| compound | space group | lab value | method | remark | result |
|---|---|---|---|---|---|
| amorphous 38.5TiO₂–37.3HfO₂–16.1Ta₂O₅–8.1Nb₂O₅ (mol%) | - | - | r2SCAN+rVV10 | a learned potential made the glass | volumetric mass density 6.644 g/cm^3; Young's modulus (Y) 107.871 GPa; average cation coordination 5.844; average bond distance 2.003 Å; formation energy relative to the pure elements -3.273 eV per atom |
| InPt₂Ti₂Sb | I4̄2d | - | DFT (r2SCAN) | - | ρ_calc 10.10 g/cm^3; average nearest-neighbor distance ⟨dNN⟩ 2.670 Å; a-axis length 6.185 Å; c lattice constant 12.41 Å; average distance from the In site to its 4 nearest neighbors 2.703 Å |
| Ga₆AgBa | P4/mmm | - | DFT (r2SCAN) | - | ρ_calc 6.54 g/cm^3; decomposition energy (negative if stable) 1 meV per atom; cohesive energy 3.06 eV per atom; total density of states (TDOS) at EF 0.28 per eV per atom |
| Sn₃Pd₄LaSr₂ | P4̄m2 | - | DFT (r2SCAN) | - | ρ_calc 7.31 g/cm^3 |
| amorphous Si₀.₈Ca₀.₂O₀.₈₂₆N₀.₆₄₉ | - | - | r2SCAN+rVV10 | a learned potential made the glass | density d 2.80 g/cm^3 |
| amorphous Ge₁₁Sb₁₀Te₇₉ | - | - | r2SCAN+rVV10 | a learned potential made the glass | volumetric mass density 5.655 g/cm^3; Young's modulus (Y) 20.052 GPa; average CN 2.510; average bond distance 2.791 Å; formation energy relative to the pure elements 0.072 eV per atom |
| amorphous Al62La29Si9 oxide | - | - | r2SCAN+rVV10 | a learned potential made the glass | volumetric mass density 4.192 g/cm^3; Young's modulus (Y) 101.726 GPa; average cation coordination 5.076; average bond distance 2.071 Å; formation energy relative to the pure elements -3.383 eV per atom |
| TaMgN₂ | I4₁/amd | - | DFT (r2SCAN) | - | ρ_calc 9.53 g/cm^3; decomposition energy (negative if stable) 72 meV per atom; cohesive energy 6.10 eV per atom; total density of states (TDOS) at EF 0.20 per eV per atom |
| Pb₂SnZn₃As₃Sb₃ | Cm | - | DFT (r2SCAN) | - | ρ_calc 6.273 g/cm^3; average nearest-neighbor distance ⟨dNN⟩ 2.622 Å; a-axis length 7.468 Å; unit-cell parameter b 12.95 Å; c lattice constant 7.645 Å; cell angle beta (conventional cell) 109.2 deg |
| AuPTe₂ | Pm | - | r2SCAN+D3(BJ) | - | ρ_calc 7.041 g/cm^3; average nearest-neighbor distance ⟨dNN⟩ 2.396 Å; a-axis length 5.649 Å; c lattice constant 6.058 Å; cell angle beta (conventional cell) 112.6 deg; average Te-site bond length (first coordination sphere) 2.513 Å |
| HfZn₃S₅ | P3m1 | - | r2SCAN+rVV10 | - | ρ_calc 4.80 g/cm^3; decomposition energy (negative if stable) 161 meV per atom; cohesive energy 4.10 eV per atom; total density of states (TDOS) at EF 0.26 per eV per atom |
| LiTl11Pa4F32 | Amm2 | - | PBE0 | - | ρ_calc 6.85 g/cm^3; decomposition energy (negative if stable) 12 meV per atom |
| Ga₃LaO₃ | P1̄ | - | DFT (r2SCAN) | - | ρ_calc 5.67 g/cm^3; decomposition energy (negative if stable) 74 meV per atom; cohesive energy 5.04 eV per atom; total density of states (TDOS) at EF 0.07 per eV per atom |
| amorphous 48.1Ta₂O₅–51.9HfO₂ (mol%) | - | - | r2SCAN+rVV10 | a learned potential made the glass | density d 8.00 g/cm^3 |
| Sc₇CoBr₁₂ | R3̄ | - | r2SCAN+rVV10 | - | ρ_calc 4.22 g/cm^3; decomposition energy (negative if stable) -12 meV per atom; cohesive energy 4.28 eV per atom |
| BiZn₂I | P4/mmm | - | DFT-PBEsol | - | ρ_calc 7.778 g/cm^3; average nearest-neighbor distance ⟨dNN⟩ 2.912 Å; a-axis length 4.136 Å; c lattice constant 5.823 Å; average distance from the Zn site to its 6 nearest neighbors 2.920 Å |
| Rb2Zn2AsSb | P-6m2 | - | DFT (r2SCAN) | - | ρ_calc 4.429 g/cm^3; average nearest-neighbor distance ⟨dNN⟩ 2.930 Å; a-axis length 4.409 Å; c lattice constant 11.10 Å; average distance from the Rb site to its 12 nearest neighbors 3.766 Å |
| KCs₅AsI₃ | Amm2 | - | DFT (r2SCAN) | - | ρ_calc 3.27 g/cm^3; decomposition energy (negative if stable) 64 meV per atom; cohesive energy 2.28 eV per atom |
| Nb6V3O11 | R-3m | - | r2SCAN+U | - | ρ_calc 6.08 g/cm^3; decomposition energy (negative if stable) 116 meV per atom |
| IrNiCa | Imma | - | DFT (r2SCAN) | - | ρ_calc 9.84 g/cm^3 |
| ScFeCaO₄ | Pnma | - | r2SCAN+U | - | ρ_calc 4.34 g/cm^3; decomposition energy (negative if stable) 13 meV per atom |
| amorphous 43.9Al₂O₃–46SiO₂–10.1HfO₂ (mol%) | - | - | r2SCAN+rVV10 | a learned potential made the glass | volumetric mass density 3.311 g/cm^3; Young's modulus (Y) 116.826 GPa; average cation coordination 4.427; average bond distance 1.779 Å; formation energy relative to the pure elements -3.135 eV per atom |
| InCuTi₂ | I4/mmm | - | DFT (r2SCAN) | - | ρ_calc 6.84 g/cm^3; decomposition energy (negative if stable) 37 meV per atom; cohesive energy 4.10 eV per atom; total density of states (TDOS) at EF 0.40 per eV per atom |
| CoNdAsO | P4/nmm | - | DFT (r2SCAN) | - | ρ_calc 7.38 g/cm^3; decomposition energy (negative if stable) -36 meV per atom; total density of states (TDOS) at EF 0.23 per eV per atom |
| amorphous 89SiO₂–11ZrO₂ (mol%) | - | - | r2SCAN+rVV10 | a learned potential made the glass | volumetric mass density 2.481 g/cm^3; Young's modulus (Y) 65.112 GPa; average cation coordination 4.105; average bond distance 1.669 Å; formation energy relative to the pure elements -3.026 eV per atom |
| Sn₅In₂V₃ | P1̄ | - | DFT (r2SCAN) | - | ρ_calc 7.33 g/cm^3; decomposition energy (negative if stable) 58 meV per atom; cohesive energy 3.54 eV per atom; total density of states (TDOS) at EF 0.37 per eV per atom |
| V₅Sn₁₂S₂₂ | P1̄ | - | r2SCAN+rVV10 | - | ρ_calc 4.73 g/cm^3; decomposition energy (negative if stable) 47 meV per atom; cohesive energy 4.15 eV per atom; total density of states (TDOS) at EF 0.23 per eV per atom |
| niobium(IV) carbide | Amm2 | NbC (cubic, Fm-3m): density 7.82 g/cm³ (298 K) | DFT (r2SCAN) | - | ρ_calc 7.513 g/cm^3; average nearest-neighbor distance ⟨dNN⟩ 2.273 Å; average nearest-neighbor distance around C (CN = 6) 2.273 Å |
| amorphous Ge₁₅As₉Se₆₉S₇ | - | - | r2SCAN+rVV10 | a learned potential made the glass | volumetric mass density 4.118 g/cm^3; Young's modulus (Y) 13.646 GPa; average CN 2.387; average bond distance 2.369 Å; formation energy relative to the pure elements -0.082 eV per atom |
| PbZnSSe | R-3m | - | DFT (r2SCAN) | - | ρ_calc 7.134 g/cm^3; average nearest-neighbor distance ⟨dNN⟩ 2.763 Å; a-axis length 3.940 Å; c lattice constant 39.85 Å; average distance from the Zn site to its 6 nearest neighbors 2.672 Å |
| AlZn₂O₂N | Cmc2₁ | - | DFT (r2SCAN) | - | ρ_calc 5.00 g/cm^3; decomposition energy (negative if stable) 10 meV per atom; cohesive energy 4.53 eV per atom |
| Ta₂W₃C₅ | P6̄m2 | - | DFT (r2SCAN) | - | ρ_calc 14.95 g/cm^3; average nearest-neighbor distance ⟨dNN⟩ 2.206 Å; a-axis length 2.958 Å; c lattice constant 14.26 Å; average distance from the Ta site to its 6 nearest neighbors 2.266 Å |